N12 predicts that VMnAs [P4/nmm] has a cell volume (6 atoms) of 74.84 Å³.

r2SCAN predicts that Fe$_2$O$_5$Pb$_2$ [No. 60] has a cell volume of 680.8 Å³, a number of formula units Z of 4 and a volume per atom of 18.91 Å³.

r²SCAN+rVV10 predicts that MgNi$_2$Zr [No. 38] has a cell volume of 125.4 Å³ and a number of formula units Z of 2.

PBEsol predicts that CoPd$_4$Pt$_4$ [No. 8] has a cell volume of 258.6 Å³ and a number of atoms in the cell of 18.

r2SCAN predicts that Co$_2$FeNiZr$_8$ [No. 89] has a cell volume of 221.6 Å³ and a number of formula units Z of 1.

PBEsol gives monoclinic Sc4Au2HgAl [C2/m] a cell volume (16 atoms) of 312.0 Å³.

r2SCAN gives O$_{12}$Tl$_6$W [No. 148] a cell volume (hexagonal axes) of 777.0 Å³ and a number of atoms in the cell of 57.

EAM (force field) gives AuNi$_2$Zr$_5$ [No. 115] a cell volume (8 atoms) of 157.1 Å³ and a volume per atom of 19.64 Å³.

r²SCAN+rVV10 gives pyrochlore O$_7$Sc$_2$Si$_2$ a cell volume (Z = 8) of 796.4 Å³ and a volume per atom of 9.050 Å³.

PBE gives Cd$_3$O$_4$Zn [No. 12] a cell volume of 202.9 Å³ and a number of formula units Z of 2.

r²SCAN+SOC gives AsNb$_3$P$_2$ [No. 187] a cell volume (Z = 1) of 99.13 Å³.

r2SCAN predicts that Re4Pt3 [P4/mmm] has a cell volume (7 atoms) of 111.9 Å³.

PBEsol gives P$_4$Ta$_2$VW [No. 187] a cell volume of 116.3 Å³ and a number of formula units Z of 1.

rigid-ion Morse (force field) predicts that cubic BaCaTi2O6 [Fm-3m] has a cell volume of 486.3 Å³ and a number of formula units Z of 4.

r2SCAN gives HfO$_4$Si [No. 216] a cell volume of 556.7 Å³ and a number of atoms in the cell of 24.

SevenNet-0 (machine-learned potential) predicts that Cu$_2$LaLuO$_2$Te$_2$ [No. 99] has a cell volume (Z = 1) of 155.8 Å³ and a volume per atom of 19.48 Å³.

r²SCAN+rVV10 gives SeTe$_7$V$_3$W [No. 6] a cell volume of 290.4 Å³, a number of formula units Z of 1 and a volume per atom of 24.20 Å³.

r²SCAN+rVV10 predicts that AsGaO$_6$Ti [No. 33] has a cell volume of 347.8 Å³ and a number of formula units Z of 4.

PET-MAD-S 1.6 (machine-learned potential) predicts that ordered W$_{0.5}$Mo$_{0.5}$S$_3$ [No. 123] has a cell volume of 202.8 Å³ and a number of atoms in the cell of 8.

PET-OMat-S (machine-learned potential) gives B20 CoSi [No. 198] a cell volume (Z = 4) of 86.88 Å³.

PBE predicts that TiW$_4$ [No. 166] has a cell volume (hexagonal axes, Z = 3) of 240.5 Å³.

r²SCAN+U predicts that MgO$_{10}$V$_4$ [No. 2] has a cell volume (30 atoms) of 366.6 Å³ and a volume per atom of 12.22 Å³.

PBEsol gives Ru3Ga [Fm-3m] a cell volume of 218.6 Å³ and a number of atoms in the cell of 16.

PET-MAD-S 1.6 (machine-learned potential) predicts that MoSi$_2$WZr$_2$ [No. 12] has a cell volume of 205.4 Å³ and a number of formula units Z of 2.

r2SCAN gives GaTaF6 [Fm-3m] a cell volume (Z = 4) of 742.7 Å³.

MACE-MPA-0+D3(BJ) (machine-learned potential) gives Al$_2$GaO$_6$Sc [No. 146] a cell volume (hexagonal axes) of 285.5 Å³ and a number of atoms in the cell of 30.

PBE+U predicts that Na2Ti4Cr2O13 [C2/m] has a cell volume of 516.2 Å³ and a number of formula units Z of 2.

GFN1-xTB (tight binding) predicts that MoS$_3$SeW [No. 156] (remark: doubtful: it relaxed to a cell whose proportions differ from the given one's by over 8%) has a cell volume of 106.4 Å³, a number of atoms in the cell of 6 and a volume per atom of 17.73 Å³.

PBE+D3(BJ) predicts that Nb2W2S3Se5 [P3m1] has a cell volume of 234.4 Å³, a number of formula units Z of 1 and a volume per atom of 19.53 Å³.

r2SCAN predicts that Co$_2$CrSi$_2$V [No. 189] has a cell volume (Z = 3) of 216.5 Å³ and a volume per atom of 12.03 Å³.

MACE-MPA-0 (machine-learned potential) predicts that HfSe$_8$W [No. 89] has a cell volume of 237.2 Å³ and a number of atoms in the cell of 10.

r2SCAN gives Ir$_2$NbNi [No. 123] a cell volume (Z = 1) of 56.28 Å³.